Simulation summary

mBEEF gives Zr2WSi2 (P4/mbm) a unit cell volume of 167.3 Å³, a number of formula units Z of 2 and a volume per atom of 16.73 Å³.
PBEsol gives LaPd3Sn (Imma) a unit cell volume of 401.2 Å³ and a number of atoms in the cell of 20.